- As4CdIn4S (R3m), C at the As position, Wyckoff position 3a at (0, 0, 0.75), chemical potentials most favourable to the defect: r²SCAN+rVV10 with HSE06 band edges formation energy with Fermi level at valence band top (charge 0) 2.43 eV, formation energy with Fermi level at valence band top (charge -1) 2.47 eV
- CCoLa2Li (P4/mmm): GGA-PBEsol elastic constant C33 258.4 GPa, elastic constant C44 25.39 GPa, Poisson's ratio (Hill average) 0.287, longitudinal speed of sound in a polycrystal 4.787 km/s, transverse speed of sound in a polycrystal 2.617 km/s, elastic Debye temperature 318.2 K
- HfNiRhGa (F-43m): r2SCAN meta-GGA volume 14.7 Å³/atom
- C14H10N2OS (Pc): r2SCAN meta-GGA r2SCAN gap without the coupling 2.04 eV
- O6PtSrW (P312): DFT-LDA bulk modulus 110 GPa
- Cl4Cs6O (R-3c), positive charge carriers (holes): r²SCAN + SOC (remark: The holes are so heavy that they may hop rather than move in bands, which the calculation assumes) Seebeck coefficient at 900 K (doping 1e+18 per cm³) 820 μV/K, Seebeck coefficient at 900 K (doping 1e+19 per cm³) 622 μV/K, Seebeck coefficient at 900 K (doping 1e+20 per cm³) 423 μV/K, Seebeck coefficient at 900 K (doping 1e+21 per cm³) 219 μV/K
- MoPtS2Se2 (P-6m2): rVV10 (remark: without LO-TO splitting) highest zone-center phonon 310 cm-1
- CsPuSe3Tl (P21/m): r²SCAN+rVV10 electron mass (along b) 9.5 m_e
- ordered Mg0.5Zn0.5Se (Pmn21): r²SCAN+rVV10 bulk modulus 58 GPa
- CSe2 (P42/mnm): LAK hole mass (harmonic mean over directions) 1.545 m_e
- amorphous Ga0.9La0.1O1.09N0.27 on top of 4H-SiC: r2SCAN meta-GGA (remark: a learned potential made the glass) insulator density 5.216 g/cm³, insulator's optical permittivity 3.881
- (100) ScSi2Zr2 surface (P4/mbm): r2SCAN meta-GGA surface energy 1.89 J/m2
- HgMg2S3 (Fdd2), S-on-Hg antisite: r²SCAN with HSE06 band edges (remark: further charges may be stable) transition level above valence band (+2/+1) 0.39 eV, transition level below conduction band (+2/+1) 2.36 eV, transition level above valence band (+1/0) 1.03 eV, transition level below conduction band (+1/0) 1.72 eV, transition level above valence band (0/-2) 1.97 eV, transition level below conduction band (0/-2) 0.77 eV
- InS6Ti3 (P-3m1), O at the S position (site 1 of 3), sublattice concentration 1/24: SevenNet-0 (machine-learned potential) (remark: doubtful: it includes the strain energy of another functional's geometry) substitution energy -2.29 eV
- Ti3NiGa2N (Fd-3m): r2SCAN meta-GGA volume 12.8 Å³/atom
- As4Mg3Ni4 (Immm): r2SCAN meta-GGA shear modulus 42.0 GPa, Young's modulus 112 GPa, Poisson ratio 0.34, density 6.18 g/cm³, hydrostatic bulk modulus 116 GPa, universal anisotropy index 0.88